Simulation summary

We ran PET-OMAD-S (machine-learned potential) on monoclinic ZrTiSiGe [Pm] and found that its volume of the conventional unit cell is 131.9 Å³ and its number of formula units Z is 2.